Simulation summary

HfMg2N6Ta3 [C2/m] / r²SCAN / lightness (L*) 77 / CIELAB red-green coordinate a* -4 / CIELAB b* 16 / CIE 1976 a,b chroma 16
Ti2SeS3 [Pm] / r²SCAN+rVV10 / lightness (L*) 71 / CIELAB red-green coordinate a* 0.00 / CIELAB b* 21 / CIE 1976 a,b chroma 21
BaCu3P3 [Pm-3n] / r²SCAN / lightness (L*) 84 / CIELAB red-green coordinate a* -9 / CIELAB b* 57 / CIE 1976 a,b chroma 58
Au5BaGe2 [Immm] / r²SCAN / lightness (L*) 78 / CIELAB red-green coordinate a* 0.00 / CIELAB b* 1 / CIE 1976 a,b chroma 1
B3PdPt6 [P1] / r²SCAN / lightness (L*) 78 / CIELAB red-green coordinate a* 2 / CIELAB b* 2 / CIE 1976 a,b chroma 3
Al4Au3NiY2 [P-4m2] / r²SCAN / lightness (L*) 75 / CIELAB red-green coordinate a* 5 / CIELAB b* 2 / CIE 1976 a,b chroma 6
Ge3LaY [Cmcm] / r²SCAN / lightness (L*) 75 / CIELAB red-green coordinate a* 3 / CIELAB b* 1 / CIE 1976 a,b chroma 3
Pd5SrTe2 [Immm] / r²SCAN / lightness (L*) 71 / CIELAB red-green coordinate a* -2 / CIELAB b* 6 / CIE 1976 a,b chroma 6
Cu12Ge3Zn [P4/mmm] / r²SCAN / lightness (L*) 89 / CIELAB red-green coordinate a* 0.00 / CIELAB b* 23 / CIE 1976 a,b chroma 23
CuNi2Zn8 [C2/m] / r²SCAN / lightness (L*) 82 / CIELAB red-green coordinate a* 1 / CIELAB b* -2 / CIE 1976 a,b chroma 2
AlNY2Zr [P4/mmm] / r²SCAN / lightness (L*) 79 / CIELAB red-green coordinate a* -1 / CIELAB b* 0.00 / CIE 1976 a,b chroma 1
MoSiTi [Pnma] / r²SCAN / lightness (L*) 79 / CIELAB red-green coordinate a* 0.00 / CIELAB b* 5 / CIE 1976 a,b chroma 5
Fe2MnSn3 [Cmmm] / r²SCAN / lightness (L*) 78 / CIELAB red-green coordinate a* -2 / CIELAB b* 8 / CIE 1976 a,b chroma 8
In3Se3Te [R-3] / r²SCAN+rVV10 / lightness (L*) 63 / CIELAB red-green coordinate a* -2 / CIELAB b* -3 / CIE 1976 a,b chroma 4
La2Rh5B4 [Fmmm] / r²SCAN / lightness (L*) 76 / CIELAB red-green coordinate a* 1 / CIELAB b* 7 / CIE 1976 a,b chroma 7
Be2CoFeIr2Si2 [P-4m2] / r²SCAN / lightness (L*) 73 / CIELAB red-green coordinate a* -1 / CIELAB b* 2 / CIE 1976 a,b chroma 2